monoclinic CaGa2O4 | DFT (r2SCAN) | elastic constant C46 5.8 GPa
MgAl2Te3Se (P1) | r2SCAN+rVV10 | formation energy relative to the convex hull 10 meV/atom | cohesive energy (E_coh) 3.58 eV atom⁻¹ | ρ 4.21 g cm⁻³ | formation energy E_f calculated with spin–orbit coupling (SOC) -0.786 eV atom⁻¹
Ti6CrSb2 (P-62m) | DFT (r2SCAN) | shear modulus G 56.0 GPa | Young's modulus 143 GPa | Poisson ratio (ν) 0.28 | ρ 6.03 g cm⁻³ | bulk modulus −V(∂P/∂V) 106 GPa | universal elastic anisotropy (A_U) 0.57
Fe9Ti3O16 (Pnnm) | r2SCAN+U | width of the fully spin-polarized energy window below the VBM 0.03 eV | energy separation between the spin-up and spin-down conduction band minima 0.49 eV
K3Pu3SbSe8 (R-3m) | r2SCAN+rVV10 | plasma frequency 0.27 eV | √⟨v_F²⟩ 0.32 ×10⁵ m/s | figure of merit ρ_0λ 322 ×10⁻¹⁶ Ω m² | minimum unscreened plasma frequency 0.10 eV | maximum Drude plasma frequency 0.32 eV | product of resistivity and electron mean free path along the most favourable axis 230 ×10⁻¹⁶ Ω m²
NaNiF4 (P21/c) | hybrid DFT (HSE06) | theoretical minimum direct band gap 3.26 eV
monolayer phosphorene on Sn(101) | r2SCAN+rVV10 | unrelaxed work of adhesion 0.444 J m-2 | monolayer–substrate separation 3.10 Å | WF of the contact 4.18 eV | ΔE_vac on adding the sheet 0.281 eV
KZnCrF6 (P-31c), at 300 K | r2SCAN+U | median v_g of heat-carrying phonons along the κ_max direction 1.7 km s⁻¹ | median lifetime of phonons carrying heat along the best-conducting direction 4.1 ps